OFR2 run on MgPd5Al4 [P4/mmm], -2% isotropic strain within the (100) plane finished: atomic volume = 14.2 Å3/atom
r²SCAN+rVV10 run on titanium azide trichloride (Ti(N3)Cl3) [P-1] finished: distance to the convex hull = 268 meV per atom, atomisation energy per atom = 4.24 eV/atom, density ρ = 2.36 g cm⁻³
PBEsol run on Ta6Mo [I4/mmm], at a pressure of 3 GPa finished: atomic volume = 17.1 Å3/atom
r²SCAN+rVV10 with HSE06 band edges run on Cs3Al2Sb3 [P21/m], substitutional oxygen on the antimony site, crystallographic site 2e at (0.68, 0.25, 0.27), synthesis conditions most favoring the defect finished: formation energy ΔEf with the Fermi level at the center of the bandgap = 1.25 eV
PET-MAD-S 1.6 (machine-learned potential) run on Pt2AgSn [Fm-3m] finished: heat of formation = -0.25 eV/atom
r²SCAN+rVV10 run on K2MgPa2Se6 [C2/m] finished: conduction-band effective mass = 3.60 m₀
HSE06 run on Ba4FePu3O12 [P-1] finished: calculated VBM–CBM gap = 1.72 eV
r²SCAN+SOC run on Ca2Nb2O7 [P21], electrons finished: maximum power factor divided by relaxation time at 300 K = 4.6 ×10¹⁰ W/(m K² s), maximum power factor divided by relaxation time at 600 K = 12 ×10¹⁰ W/(m K² s), maximum power factor divided by relaxation time at 900 K = 15 ×10¹⁰ W/(m K² s)